DFT results

## CsCO in I4/mmm
r2SCAN with spin–orbit coupling results
spin-orbit-induced spin splitting in the valence band: 0.00 meV
linear-in-k valence-band spin-splitting parameter: 0.00 eV Å
spin-splitting energy ΔE (CB): 0.00 meV
conduction-band spin-splitting constant α: 0.00 eV Å

## cesium hydrogen selenide (CsSeH) in P21/m, monoclinic
r2SCAN with spin–orbit coupling results
spin-orbit-induced spin splitting in the valence band: 0.00 meV
linear-in-k valence-band spin-splitting parameter: 0.00 eV Å
spin-splitting energy ΔE (CB): 0.00 meV
conduction-band spin-splitting constant α: 0.00 eV Å

## C13H16N2S in P-1, triclinic
r2SCAN with spin–orbit coupling results
spin-orbit-induced spin splitting in the valence band: 0.00 meV
linear-in-k valence-band spin-splitting parameter: 0.00 eV Å
spin-splitting energy ΔE (CB): 0.00 meV
conduction-band spin-splitting constant α: 0.00 eV Å

## C10H11NO4S in P-1, triclinic
r2SCAN with spin–orbit coupling results
spin-orbit-induced spin splitting in the valence band: 0.00 meV
linear-in-k valence-band spin-splitting parameter: 0.00 eV Å
spin-splitting energy ΔE (CB): 0.00 meV
conduction-band spin-splitting constant α: 0.00 eV Å

## ordered Cd0.75Zn0.25O in Cmmm, orthorhombic
r2SCAN with spin–orbit coupling results
spin-orbit-induced spin splitting in the valence band: 0.00 meV
linear-in-k valence-band spin-splitting parameter: 0.00 eV Å
spin-splitting energy ΔE (CB): 0.00 meV
conduction-band spin-splitting constant α: 0.00 eV Å

## TCP (Ca3(PO4)2) in Amm2, orthorhombic
r2SCAN with spin–orbit coupling results
spin-orbit-induced spin splitting in the valence band: 0.00 meV
spin-splitting energy ΔE (CB): 0.00 meV

## BaNb2Xe5F22 in Fmmm, orthorhombic
r2SCAN with spin–orbit coupling results
spin-orbit-induced spin splitting in the valence band: 0.00 meV
linear-in-k valence-band spin-splitting parameter: 0.00 eV Å
spin-splitting energy ΔE (CB): 0.00 meV
conduction-band spin-splitting constant α: 0.00 eV Å

## Li2UMo2O10 in P-1, triclinic
r2SCAN with spin–orbit coupling results
spin-orbit-induced spin splitting in the valence band: 0.00 meV
linear-in-k valence-band spin-splitting parameter: 0.00 eV Å
spin-splitting energy ΔE (CB): 0.00 meV
conduction-band spin-splitting constant α: 0.00 eV Å

## Ta2Pd3S8 in Pbam, orthorhombic
r2SCAN with spin–orbit coupling results
spin-orbit-induced spin splitting in the valence band: 0.00 meV
linear-in-k valence-band spin-splitting parameter: 0.00 eV Å
spin-splitting energy ΔE (CB): 0.00 meV
conduction-band spin-splitting constant α: 0.00 eV Å

## K3LaY2Te6 in C2/m, monoclinic
r2SCAN with spin–orbit coupling results
spin-orbit-induced spin splitting in the valence band: 0.00 meV
linear-in-k valence-band spin-splitting parameter: 0.00 eV Å
spin-splitting energy ΔE (CB): 0.00 meV
conduction-band spin-splitting constant α: 0.00 eV Å

## CsTlO in C2/m, monoclinic
r2SCAN with spin–orbit coupling results
spin-orbit-induced spin splitting in the valence band: 0.00 meV
linear-in-k valence-band spin-splitting parameter: 0.00 eV Å
spin-splitting energy ΔE (CB): 0.00 meV
conduction-band spin-splitting constant α: 0.00 eV Å

## IrTe6Cl3 in R-3c, rhombohedral
r2SCAN with spin–orbit coupling results
spin-orbit-induced spin splitting in the valence band: 0.00 meV
linear-in-k valence-band spin-splitting parameter: 0.00 eV Å
spin-splitting energy ΔE (CB): 0.00 meV
conduction-band spin-splitting constant α: 0.00 eV Å

## cesium tungstate (Cs2WO4) in Pnma, orthorhombic
r2SCAN with spin–orbit coupling results
spin-orbit-induced spin splitting in the valence band: 0.00 meV
linear-in-k valence-band spin-splitting parameter: 0.00 eV Å
spin-splitting energy ΔE (CB): 0.00 meV
conduction-band spin-splitting constant α: 0.00 eV Å

## RbAs4O6At in P6/mmm, hexagonal
r2SCAN with spin–orbit coupling results
spin-orbit-induced spin splitting in the valence band: 0.00 meV
linear-in-k valence-band spin-splitting parameter: 0.00 eV Å
spin-splitting energy ΔE (CB): 0.00 meV
conduction-band spin-splitting constant α: 0.00 eV Å

## Cs2CuAs in Cmcm, orthorhombic
r2SCAN with spin–orbit coupling results
spin-orbit-induced spin splitting in the valence band: 0.00 meV
linear-in-k valence-band spin-splitting parameter: 0.00 eV Å
spin-splitting energy ΔE (CB): 0.00 meV
conduction-band spin-splitting constant α: 0.00 eV Å

## indium oxyhydroxide (InO(OH)) in P213, cubic
r2SCAN with spin–orbit coupling results
spin-orbit-induced spin splitting in the valence band: 5 meV
spin-splitting energy ΔE (CB): 0.00 meV